First-principles data

formula, symmetry, case, measured, theory, remark, result
stannite Ag2CdSnS4, -, vanadium dopant on a tin site, -, r2SCAN+rVV10 with HSE06 band edges, -, number of unpaired electrons per defect of charge +1 0.00; number of unpaired electrons per defect of charge 0 1; number of unpaired electrons per defect of charge -1 2
WVS2Se2, "P3m1, no. 156", -, -, r2SCAN+rVV10, -, density 6.716 g/cm³; average nearest-neighbour interatomic distance 2.449 angstrom; lattice parameter along the a axis 3.252 angstrom; unit cell dimension c 12.33 angstrom; average distance from the V site to its 6 nearest neighbors 2.357 angstrom
SrMn7O12, "Im-3, no. 204", -, -, r2SCAN+U, -, average frequency weighted by the Sr partial VDOS 155 cm^-1; average frequency weighted by the Mn partial VDOS 272 cm^-1; average frequency weighted by the O partial VDOS 396 cm^-1
Zr4GaPN2, "P-6m2, no. 187", "(11-20) facet, 6.6 Å film", -, HSE, -, WF 2.99 eV
Mg4In, "I4/m, no. 87", -, -, r²SCAN, -, density 3.13 g/cm³; signed distance to the hull of all other phases (positive above) 18 meV/atom; atomization energy per atom 1.92 eV/atom; density of states at the Fermi level 0.38 per eV per atom
Cs3Cr2H9, "P6_3/mmc, no. 194", -, -, r²SCAN, -, E_hull 0.0 meV/atom; atomization energy per atom 2.40 eV/atom; density 3.18 g/cm³
amorphous CoFeB alloy (atomic ratio Co:Fe:B = 38:38:24), -, -, -, r²SCAN, a learned potential made the glass, density 7.74 g/cm³
LiH3As2O7, "C2/m, no. 12", electrons, -, HSE06 + spin-orbit coupling, -, "Seebeck coefficient (1e+18 cm⁻³ doping, 600 K) -504 μV/K; Seebeck coefficient (1e+19 cm⁻³ doping, 600 K) -308 μV/K; Seebeck coefficient (1e+20 cm⁻³ doping, 600 K) -132 μV/K"
Tb4CoFeAlCrO12, "P-1, no. 2", -, -, r2SCAN+rVV10, 4f moments left out, largest local moment 3.85 μB; saturation magnetic polarisation Js 0.11 T; energy of the lowest non-ferromagnetic order relative to the ferromagnetic state -18 meV per magnetic atom
C15HClF10N2O2, "Cmc2_1, no. 36", -, -, r2SCAN+rVV10, -, principal component of the electric field gradient at the chlorine site 36.7 ×10²¹ V/m²; Cl quadrupolar asymmetry parameter ηQ 0.06; Cl NQCC (absolute value) 72.5 MHz; frequency of the uppermost Cl NQR line 36.3 MHz
RbLaO2, "R-3m, no. 166", -, -, HSE, -, calculated bandgap energy 4.86 eV
ZnAlBO4, I-4, at 4 GPa, -, HSE, -, atomic volume 9.9 Å^3/atom
In4PAsBiSb, "Pm, no. 6", -, -, GGA-PBEsol, -, G_VRH 20.04 GPa; VRH-averaged elastic modulus E 52.73 GPa; maximum phonon frequency at Γ (simulation cell) 272.6 cm^-1; ΔH_mix relative to In4PAsSb2 (Amm2) and In4PAsBi2 (Amm2) 1.780 meV/atom; Poisson's ratio (Voigt–Reuss–Hill average) 0.316; aggregate compressional wave velocity VP 3.537 km s⁻¹
Sc4ZrRh5, P4/mmm, -, -, r²SCAN, -, first-neighbor distance r(Sc–Rh) 2.77 angstrom; first-neighbor distance r(Zr–Rh) 2.80 angstrom
In4PSb3, "P-4m2, no. 115", -, -, PET-OMat-S+D3(BJ) (machine-learned potential), -, K0 45 GPa
Sc3Cu8Ag, P3m1, -, -, r²SCAN, "metallic, and in good metals electrons carry most of the heat", Pugh ratio (K/G) 2.62; P-wave velocity VP 5.06 km s⁻¹; S-wave velocity VS 2.55 km s⁻¹; average elastic wave velocity vm 2.86 km s⁻¹; TD 350 K; minimum lattice thermal conductivity κ_min 0.96 W/mK
ScHfPt6, "P4/mmm, no. 123", "neutral platinum-site vacancy (V_Pt) (next to 2 Hf, 8 Pt and 2 Sc), 32-atom cell, from the pure elements", -, GGA-PBEsol, -, energy of formation 2.31 eV
HfNTe, Pmmn, -, -, r2SCAN+rVV10, -, Re(ε) at 633 nm 0.46; dielectric loss factor ε″ at 633 nm wavelength 0.74
icosahedral boron arsenide (B6As), -, "silicon dopant on an arsenic site (Si_As), in the growth that favours it most", -, r2SCAN with HSE06 band edges, -, "formation energy (charge 0, Fermi level at VBM) 0.92 eV; formation energy (charge -1, Fermi level at VBM) 1.29 eV"
CoSn4, "P3_121, no. 152", -, -, r²SCAN, -, Fermi-level DOS including spin-orbit effects 0.35 per eV per atom
AuIrF6, P-1, -, -, r2SCAN+rVV10, -, specific heat at constant volume at 298 K 0.330 J/(g K)
dithulium trisulfide (Tm2S3), "Pnma, no. 62", -, Tm2S3 (cubic): band gap 2.43 eV, HSE, 4f levels left out, calculated bandgap energy 1.40 eV
Ca3SeC3, "P-6m2, no. 187", "-2.25% uniaxial strain along [0001], other dimensions held", -, GGA-PBEsol, -, lowest zone-centre optic mode frequency (negative when imaginary) 80.01 cm^-1
C18H4F4N4S4, "P-1, no. 2", at 1.5 GPa, -, DFT-LDA, -, calculated bandgap energy 1.01 eV